DFT results

[DFT (r2SCAN)] Pd2AuO4 (space group I41/a): cell volume = 338.5 Å³, number of formula units Z = 4
[PET-OMAD-S (machine-learned potential)] CoPt₃Si₈ (space group Pm3̄m): cell volume (Z = 1) = 179.1 Å³, volume per atom = 14.92 Å³
[DFT (r2SCAN)] BaOsRuO₆ (space group P312) (remark: doubtful): cell volume = 135.7 Å³, number of formula units Z = 1
[r2SCAN+rVV10] Rb₂MgI₄ (space group I4/mmm): cell volume (Z = 2) = 595.6 Å³
[HSE06+D3] Ga₂AlB₃N₆ (space group P6̄2m): cell volume (12 atoms) = 159.1 Å³
[GAM] MgTl₂CdF₆ (space group P4/mmm): cell volume (10 atoms) = 165.7 Å³, volume per atom = 16.57 Å³
[MACE-MPA-0+D3(BJ) (machine-learned potential)] KH2OCl (space group Cmcm): cell volume (40 atoms) = 726.8 Å³
[vdW-DF-C09] InAlAsSb (space group Pmm2): cell volume = 230.5 Å³, number of formula units Z = 2